Calculated properties

| crystal | space group | system | functional | remark | result |
|---|---|---|---|---|---|
| Sc5ZrZn3 | P63/mcm, No. 193 | - | r2SCAN | - | formation enthalpy -0.23 eV/atom |
| HfAu5 | P-62m, No. 189 | - | PET-OMat-S (machine-learned potential) | - | Voigt–Reuss–Hill shear modulus 34.92 GPa; isotropic Young's modulus in the Voigt–Reuss–Hill (VRH) scheme 96.68 GPa; c11 216.1 GPa; c12 131.7 GPa; c13 92.27 GPa; c33 197.3 GPa |
| Ta6NbRu | I4/mmm, No. 139 | - | r2SCAN | - | ρ × λ (worst axis) 13.5 ×10⁻¹⁶ Ω m² |
| NaAuI2 | R-3m, No. 166 | - | r2SCAN+rVV10 | - | m_e* (∥ ab) 0.87 m0; electron effective mass m_e* along the c direction 0.17 m0 |
| CaFeCuC | P4/nmm, No. 129 | - | r2SCAN+SOC | - | μ_orb of Fe (spins ∥ c) 0.008 μB |
| Y2PtSe | R-3m, No. 166 | - | r2SCAN | - | ρ × λ (worst axis) 18.0 ×10⁻¹⁶ Ω m² |
| walstromite (BaCa2Si3O9) | - | K on the Ba site (KBa) | DD-RSH-CAM | further charges may be stable | acceptor level (-1/0) above E_v 2.47 eV; acceptor level (-1/0) below E_c 6.23 eV |
| ScZr2Zn5 | I4/mmm, No. 139 | - | r2SCAN | - | CIE 1976 lightness 77; CIELAB a* -4; CIELAB b* 0.00; chroma C* 4 |
| Sc2IrCuGa4 | Amm2, No. 38 | - | r2SCAN | - | shear elastic modulus 62.7 GPa; modulus of elasticity 161 GPa; Poisson's ratio (μ) 0.28; ρ_calc 7.98 g/cc; bulk modulus B 123 GPa; elastic anisotropy index Aᵁ 0.69 |
| Ti4Ge2SnPb | P2/m, No. 10 | - | LDA | - | average volume per atom 18.6 Å³ per atom |
| CeEuAgTe3 | Cmcm | - | r2SCAN+rVV10 | - | Ag 4d orbital occupancy per atom 9.8; silver 4d band centre (filled states only, valence band top at zero) -5.05 eV; Ce 5d orbital occupancy per atom 1.9; Ce 4f orbital occupancy per atom 1.3; cerium 4f band centre (filled states only, valence band top at zero) -0.49 eV; Eu 5d orbital occupancy per atom 1.4 |
| NaCaScF6 | P42nm, No. 102 | - | r2SCAN | - | formation enthalpy -3.97 eV/atom |
| non-crystalline Te-Si (46 at.% Si, balance Te) | - | - | r2SCAN+rVV10 | a learned potential made the glass | Born effective charge averaged over Si atoms 1.15 e; Born effective charge averaged over Te atoms -0.98 e |
| HfZrO4 | Pc | Ta on Hf's site, an ordered alloy | HSE06 | some electrons of Ta_Hf(-4) may be the host's own; shallow levels aren't counted | q_min (most negative stable charge) -4 e |
| Ir2Te3 | R-3c, No. 167 | - | r2SCAN | - | V_zz at the Te nucleus -14.5 ×10²¹ V/m²; asymmetry parameter η of the Te EFG tensor 0.32 |
| MgCoF5 | P21/c, No. 14 | - | r2SCAN+U | - | Néel temperature T_N 26 K; T_ord (mean field) 81 K; Weiss temperature θ_W -85 K; spin-wave bandwidth 11 meV; maximum magnon propagation speed 5.7 km/s; smallest spin wave velocity 1.0 km/s |